Simulation summary

Compound, Symmetry, Theory, Remark, Result
InGa5As4, R3m, r²SCAN+SOC, "The undoped crystal's own electrons and holes change the coefficient by 10 μV/K or more up to 10²⁰ per cm³ at 300 K, up to 10²⁰ at 600 K and up to 10²⁰ at 900 K, and the second set's often at heavier doping and lower temperature too. Those values, of which some even have their sign reversed, hang on the overlap, and on giving electrons and holes the same relaxation time. r2SCAN can close a real gap. HSE06 gives these bands no gap", undoped electrical conductivity over relaxation time at 300 K 170 ×10¹⁸ per Ω m s; undoped electrical conductivity over relaxation time at 600 K 170 ×10¹⁸ per Ω m s; undoped electrical conductivity over relaxation time at 900 K 170 ×10¹⁸ per Ω m s
Cu2BeSiSe4, I-42m, HSE06+SOC, -, undoped electrical conductivity over relaxation time at 900 K 0.00027 ×10¹⁸ per Ω m s